DFT results

Ca3Pt4Al4 (No. 217); DFT (r2SCAN); Ca 3d PDOS at EF (states/eV/Ca atom) 0.27; Pt 5d PDOS at EF (states/eV/Pt atom) 0.20; Al 3p PDOS at EF (states/eV/Al atom) 0.64